DFT results

orthorhombic Cs2HfO3 (Cmcm) by B3LYP → unit-cell volume 543.4 Å³, number of formula units Z 4
Al6SbAs5 (P3m1) by DFT (LDA) → unit-cell volume (Z = 1) 281.8 Å³, volume per atom 23.48 Å³